1. cubic BaZrO3(100)/hexagonal WN(10-10) stack: r²SCAN+rVV10 (remark: an idealized interface; this method failed its lab check) high-frequency (clamped-ion) inverse interface capacitance 1.3 m²/F, interface contribution to EOT (frozen ions) 0.5 Å
2. orthorhombic LaScO3(001)/cubic RuAl(110) stack: r²SCAN+rVV10 (remark: an idealized interface; this method failed its lab check) high-frequency (clamped-ion) inverse interface capacitance -1.5 m²/F, interface contribution to EOT (frozen ions) -0.5 Å